{"compound": "cubic intermetallic MnGa4", "space_group": "Im-3m", "system": "at 2 gigapascals", "method": "PBEsol", "magnetic moment per atom [μ_B/atom]": 0.00}
{"compound": "rhombohedral SrBiFeTiO6", "space_group": "R3", "system": "N substitutional on O (NO) (next to 1 Fe and 1 Ti), on 1 of 24 sublattice sites", "method": "PBEsol", "remark": "not the ground state", "total magnetization of the cell [μB]": 19, "maximum atom-resolved spin moment [μB]": 3.807}
{"compound": "cubic AgTe3 (silver telluride)", "space_group": "Im-3m", "method": "r2SCAN+rVV10", "single-axis rms displacement u_rms (Ag, 298 K) [Å]": 0.159, "single-axis rms displacement u_rms (Te, 298 K) [Å]": 0.119}
{"compound": "La2Pt3AgSn4", "space_group": "P-4m2", "method": "r²SCAN", "ε″ (interband, 0.5 eV)": 44, "ε″ (interband, 0.75 eV)": 27, "ε″ (interband, 1 eV)": 21, "ε″ (interband, 1.25 eV)": 19, "ε″ (interband, 1.5 eV)": 16, "ε″ (interband, 2 eV)": 17}